Computed values

We ran HSE06 on Sm₃LiSiSe₃S₄ (P6₃) (remark: 4f moments left out) and found that its net moment is 0.00 μB/formula unit.

When AuK₂C₆ (P-3m1) is calculated with r2SCAN+rVV10, the net magnetic moment is 0.00 μB per formula unit.

When Co6Cu3AlIn2 (C2/m) is calculated with PBEsol (remark: another spin order may be lower), the net magnetic moment is 6.45 μB per formula unit.

When cubic Sn₂K₂O₃ is calculated with r2SCAN+rVV10, the total spin moment is 0.00 μB per formula unit.

We ran r2SCAN on Cr₃TbTe₃ (P-3m1) (remark: 4f moments left out; the magnetic order is undecided) and found that its magnetic moment per formula unit is 4.39 μB.

We ran r2SCAN on Hg₅Pt₃Rb (P6/mmm) and found that its net magnetic moment is 0.00 μB/formula unit.

When VS (vanadium(II) sulfide) (P6₃mc) is calculated with optPBE-vdW (remark: other calculations of this phase find no net moment), the net magnetic moment per formula unit is 2.79 μB.

We ran r2SCANh on Bi23ScGe2O40 (P1) and found that its total spin moment is 0.00 μB/formula unit.

We ran SCAN on m-lithium manganese dioxide (remark: not the ground state) and found that its net moment is 4.0 μB per formula unit.

When Mn₂MgSeTe₂ (Immm) is calculated with HSE06 (remark: not the ground state), the magnetic moment per formula unit is 10.00 μB.

When CsCl-type RuSc is calculated with PBE, the total magnetic moment per formula unit is 0.00 μB.

When Mg₃B₅C (Amm2) is calculated with r2SCAN, the magnetic moment is 0.00 μB/formula unit.

When PtMg₂Ge (P6₃/mmc) is calculated with r2SCAN, the net magnetic moment is 0.00 μB per formula unit.

When MnTe (manganese monotelluride) (P6₃/mmc) is calculated with HSEsol (remark: other calculations of this phase find no net moment), the magnetic moment is 4.11 μB per formula unit.

We ran r2SCAN on CoMnY₂O₆ (P-6m2) (remark: not the ground state) and found that its net moment is 7.84 μB per formula unit.

We ran HSE06 on CuVNb₂ (Ama2) (remark: another spin order may be lower) and found that its total spin moment is 1.37 μB/formula unit.

When NiSi₁₆N₃₁ (R3) is calculated with r2SCAN (remark: the magnetic order is undecided), the total spin moment per formula unit is 1.00 μB.

We ran r2SCAN on Ga₄Mg₄Ba₃ (I4/mmm) and found that its total magnetic moment per formula unit is 0.00 μB.

When NiPdPt₃Fe₅ (P4mm) is calculated with PBEsol (remark: another spin order may be lower), the net moment is 16.07 μB per formula unit.

When NiGaO₃ (R-3) is calculated with PBE (remark: not the ground state; doubtful: the run may have ended in a false, metastable or unconverged electronic or spin state), the magnetic moment is 0.00 μB per formula unit.

We ran r2SCAN on CaIn3 (Pm-3m) and found that its net moment is 0.00 μB/formula unit.

We ran PBE0 on EuPO₄ (europium orthophosphate) (P2₁/c) and found that its magnetic moment per formula unit is 6.0 μB.

We ran HSE06+D3 on Ga₄CdAs₄S (R3m) and found that its magnetic moment is 0.00 μB/formula unit.

When K2NiO2 (Pa-3) is calculated with r2SCAN+U (remark: the magnetic order is undecided), the net moment is 2.0 μB per formula unit.

We ran r2SCAN+D4 on TaSi₂P₄ (R3m) (remark: the magnetic order is undecided) and found that its net moment is 0.35 μB per formula unit.

When HfZnN₂ (R-3m) is calculated with HSE06, the total spin moment is 0.00 μB per formula unit.

We ran PBE on Ni3Pd (Pmmn) (remark: another spin order may be lower) and found that its magnetic moment is 2.48 μB/formula unit.

We ran r2SCAN on WTi (Cmmm) and found that its net moment is 0.00 μB per formula unit.

When WNiCa₂O₆ (Fm-3m) is calculated with r2SCAN+U, the net moment is 0.00 μB per formula unit.

When Ca5Cr3O12 (Pnma) is calculated with r2SCAN+U, the net magnetic moment per formula unit is 4.0 μB.

We ran r2SCAN+U on TiGe₂O₆ (P4₂/mnm) and found that its magnetic moment is 0.00 μB per formula unit.

We ran r2SCAN+U on CeNiB₂O₆ (R-3) and found that its net moment is 0.00 μB/formula unit.